1. Co2Ag (P-3m1, No. 164): PBEsol+DMFT electronic heat capacity coefficient γ 47.58 mJ/(mol K²)
2. CuGaGe2P4 (P-42m): r2SCAN+rVV10, harmonic, at constant volume harmonic heat capacity at 298 K by r2SCAN 172.8 J/(mol K)
3. Pd2Ga2Ge (P-3m1, No. 164): PBEsol+DMFT electronic heat capacity coefficient γ 2.995 mJ/(mol K²)
4. YCuGa (Pnma, No. 62): r2SCAN energy above hull 0.0 meV/atom, cohesive energy 4.20 eV/atom, states at Fermi level 0.51 per eV per atom, unenhanced Sommerfeld coefficient 3.63 mJ/(mol K²), density 6.54 g/cm³
5. Sc6Ru5Pt (Immm, No. 71): r2SCAN energy above hull 0.0 meV/atom, cohesive energy 5.85 eV/atom, states at Fermi level 0.52 per eV per atom, unenhanced Sommerfeld coefficient 14.6 mJ/(mol K²), density 8.17 g/cm³, formation energy with spin-orbit coupling -0.734 eV/atom
6. W2Nb2C3 (C2/m, No. 12): PBEsol+DMFT electronic heat capacity coefficient γ 7.049 mJ/(mol K²)
7. AgCuCr4Se8 (F-43m, No. 216): r2SCAN vibrational entropy (50 K) 50 J/(mol K), vibrational entropy (100 K) 162 J/(mol K), vibrational entropy (200 K) 350 J/(mol K), vibrational entropy (298 K) 479 J/(mol K), vibrational entropy (600 K) 715 J/(mol K), vibrational entropy (1000 K) 892 J/(mol K)
8. LaFe3 (R-3m, No. 166): r2SCAN energy above hull 160 meV/atom, cohesive energy 4.32 eV/atom, states at Fermi level 0.84 per eV per atom, unenhanced Sommerfeld coefficient 7.88 mJ/(mol K²), density 7.54 g/cm³
9. Ni8Pt6Al (P-1): r2SCAN energy above hull 50 meV/atom, cohesive energy 5.21 eV/atom, states at Fermi level 0.96 per eV per atom, unenhanced Sommerfeld coefficient 33.8 mJ/(mol K²), density 14.43 g/cm³, formation energy with spin-orbit coupling -0.212 eV/atom
10. Rh3Pb2S2 (R-3m): r2SCAN energy above hull 0.0 meV/atom, cohesive energy 4.45 eV/atom, states at Fermi level 0.50 per eV per atom, unenhanced Sommerfeld coefficient 8.26 mJ/(mol K²), density 9.82 g/cm³, formation energy with spin-orbit coupling -0.433 eV/atom [measured: density = 9.74 g/cm³ (rhodplumsite)]
11. Ca4H5F3 (P-43m, No. 215): r2SCAN mean linear thermal expansion coefficient at 300 K 14.83 10⁻⁶/K, mean Grüneisen parameter at 300 K 1.380, heat capacity at constant pressure at 300 K 192.4 J/(mol K), entropy at 298.15 K 189.7 J/(mol K)
12. Sr3OsO6 (P-1, No. 2): r2SCAN energy above hull 30 meV/atom, cohesive energy 5.47 eV/atom, states at Fermi level 0.20 per eV per atom, unenhanced Sommerfeld coefficient 4.8 mJ/(mol K²), density 6.19 g/cm³, formation energy with spin-orbit coupling -2.426 eV/atom
13. Hg3ZnTe4 (I-42m, No. 121): r2SCAN+rVV10, harmonic, at constant volume harmonic heat capacity at 298 K by r2SCAN 195.2 J/(mol K)
14. PtGa2: r2SCAN volume change on forming from the elements -2.71 %, heat of formation -182.4 kJ/mol, energy above competing phases -12.6 kJ/mol
15. Ta5Co8 (R-3m, No. 166): r2SCAN energy above hull 104 meV/atom, cohesive energy 6.02 eV/atom, states at Fermi level 0.56 per eV per atom, unenhanced Sommerfeld coefficient 17.0 mJ/(mol K²), density 13.27 g/cm³, formation energy with spin-orbit coupling -0.062 eV/atom
16. Be5Fe (F-43m, No. 216), +3% strain applied along the [001] axis: PBEsol+DMFT electronic heat capacity coefficient γ 26.850 mJ/(mol K²)
17. InAl2Sb3 (Imm2, No. 44): PET-OMAD-S (machine-learned potential) lowest optical phonon at the zone centre (negative if imaginary) 46.88 cm⁻¹, mean linear thermal expansion coefficient at 300 K 4.116 10⁻⁶/K, mean Grüneisen parameter at 300 K 0.456, heat capacity at constant pressure at 300 K 139.86 J/(mol K), entropy at 298.15 K 221.46 J/(mol K)
18. SmIr4B4 (P42/n, No. 86): r2SCAN (remark: 4f levels left out) energy above hull 0.0 meV/atom, states at Fermi level 0.25 per eV per atom, unenhanced Sommerfeld coefficient 5.31 mJ/(mol K²), density 13.83 g/cm³, formation energy with spin-orbit coupling -0.618 eV/atom
19. Y2ZnIn2 (Amm2, No. 38): r2SCAN energy above hull 58 meV/atom, cohesive energy 3.45 eV/atom, states at Fermi level 0.62 per eV per atom, unenhanced Sommerfeld coefficient 7.25 mJ/(mol K²), density 6.53 g/cm³
20. SrCuGe3 (I4mm, No. 107): r2SCAN energy above hull 42 meV/atom, cohesive energy 3.80 eV/atom, states at Fermi level 0.20 per eV per atom, unenhanced Sommerfeld coefficient 2.40 mJ/(mol K²), density 6.15 g/cm³
21. SrMgSi (P4/nmm, No. 129): r2SCAN energy above hull 0.0 meV/atom, cohesive energy 3.20 eV/atom, states at Fermi level 0.03 per eV per atom, unenhanced Sommerfeld coefficient 0.21 mJ/(mol K²), density 3.00 g/cm³
22. Sc2GeTe4 (C2/m, No. 12): r2SCAN+rVV10 isochoric heat capacity (50 K) 81.9 J/(mol K), isochoric heat capacity (100 K) 135.1 J/(mol K), isochoric heat capacity (200 K) 162.4 J/(mol K), isochoric heat capacity (298 K) 168.7 J/(mol K), isochoric heat capacity (600 K) 172.9 J/(mol K), isochoric heat capacity (1000 K) 174.3 J/(mol K)
23. Rb4AgPu3S8 (R-3m, No. 166): r2SCAN+rVV10 energy above hull 43 meV/atom, cohesive energy 4.25 eV/atom, states at Fermi level 0.76 per eV per atom, unenhanced Sommerfeld coefficient 28.6 mJ/(mol K²), density 5.48 g/cm³
24. LaMg2Au4Al (R-3m, No. 166): r2SCAN energy above hull 90 meV/atom, cohesive energy 3.73 eV/atom, states at Fermi level 0.39 per eV per atom, unenhanced Sommerfeld coefficient 7.36 mJ/(mol K²), density 10.31 g/cm³, formation energy with spin-orbit coupling -0.669 eV/atom